CaMnAl4SiO3(PO4)3(OH)5 in C2/m was studied in r2SCAN+U, where its E_hull equals 0.0 meV/atom and its crystallographic density Dx equals 3.27 g/cm^3.
Pu2CaTe4 in I-42d, no. 122 was studied in r2SCAN+rVV10, where its E_hull equals 15 meV/atom, its cohesion energy equals 4.35 eV/atom, its crystallographic density Dx equals 8.18 g/cm^3 and its formation energy per atom including spin-orbit coupling equals -1.507 eV/atom.
Within DFT-r2SCAN, Sn2CuBa2F14 in C2/c, no. 15 is found to have an E_hull of 65 meV/atom, a cohesion energy of 4.47 eV/atom, a crystallographic density Dx of 4.79 g/cm^3 and a formation energy per atom including spin-orbit coupling of -3.059 eV/atom.
Rb3La3HfTe8 in R-3m was studied in r2SCAN+rVV10, where its E_hull equals 45 meV/atom, its cohesion energy equals 4.34 eV/atom, its crystallographic density Dx equals 5.01 g/cm^3 and its formation energy per atom including spin-orbit coupling equals -1.541 eV/atom.
Within r2SCAN+rVV10, CdS in Pmmn, no. 59 is found to have an E_hull of 101 meV/atom, a cohesion energy of 2.89 eV/atom and a crystallographic density Dx of 4.41 g/cm^3. In experiments on CdS (P63mc), the cohesive energy is 2.84 eV per atom (heats of formation). In experiments on CdS (hexagonal, P63mc), the density is 4.83 g/cm³ (293 K).
Na5AlP2O8F2 in P-3, no. 147 was studied in DFT-r2SCAN, where its E_hull equals 0.0 meV/atom, its cohesion energy equals 4.95 eV/atom and its crystallographic density Dx equals 2.97 g/cm^3.
CoZnF4 in P21/c, no. 14 was studied in r2SCAN+U, where its E_hull equals 0.0 meV/atom and its crystallographic density Dx equals 4.77 g/cm^3.
Within r2SCAN+rVV10, K2NaPaSe4 in P2/m is found to have an E_hull of 19 meV/atom, a cohesion energy of 4.15 eV/atom, a crystallographic density Dx of 4.61 g/cm^3 and a formation energy per atom including spin-orbit coupling of -1.573 eV/atom.
Within r2SCAN+rVV10, CsGaThS4 in P21/m is found to have an E_hull of 43 meV/atom, a cohesion energy of 4.90 eV/atom, a crystallographic density Dx of 4.83 g/cm^3 and a formation energy per atom including spin-orbit coupling of -1.688 eV/atom.
AlGaZnO4 in Imma, no. 74 was studied in DFT-r2SCAN, where its E_hull equals 8 meV/atom, its cohesion energy equals 5.20 eV/atom and its crystallographic density Dx equals 5.44 g/cm^3.
Within DFT-r2SCAN, Na4Al3Ta(PO4)6 in P1 is found to have an E_hull of 2 meV/atom, a cohesion energy of 5.65 eV/atom, a crystallographic density Dx of 3.43 g/cm^3 and a formation energy per atom including spin-orbit coupling of -2.717 eV/atom.
Cs2PrSmS4 in P2/m was studied in r2SCAN+rVV10 (remark: 4f levels left out), where its E_hull equals 5 meV/atom and its crystallographic density Dx equals 4.64 g/cm^3.